Computed values

DFT (PBEsol) gives FeCo4 in I4/mmm a net magnetic moment of 8.82 μB per formula unit.
HSE12s predicts that full-Heusler SnFeCo₂ has a net magnetic moment of 6.81 μB per formula unit.
r2SCAN meta-GGA gives Al₃Mn₄ in C2/m, No. 12 a net magnetic moment of 0.00 μB per formula unit.
DFT (PBEsol) gives B2 HfCo in Pm-3m a net magnetic moment of 0.27 μB per formula unit.
r2SCAN meta-GGA predicts that AgPtLa₆ in I4/mmm, No. 139 has a net magnetic moment of 0.00 μB per formula unit.
r²SCAN+U predicts that CeMnIrO6 in P-31c has a net magnetic moment of 2.00 μB per formula unit.
SCAN+rVV10 predicts that RuMn₂Ti₂ in R-3m, No. 166 (remark: doubtful; another spin order may be lower) has a net magnetic moment of 4.24 μB per formula unit.
r²SCAN+rVV10 gives alpha-zinc diphosphide in P4₃2₁2, No. 96 a net magnetic moment of 0.00 μB per formula unit.
PBE+U predicts that MnAgLa₄O₈ in Cmmm, No. 65 has a net magnetic moment of 0.00 μB per formula unit.
r2SCAN meta-GGA predicts that Ru₂Ba₅O₉Br₂ in P6₃/mmc, No. 194 has a net magnetic moment of 0.00 μB per formula unit.
r²SCANh predicts that KZn₅V₅O₂₁S in P1, No. 1 has a net magnetic moment of 0.00 μB per formula unit.
r²SCAN+U gives BaLaCoRuO6 in P21 a net magnetic moment of 0.00 μB per formula unit.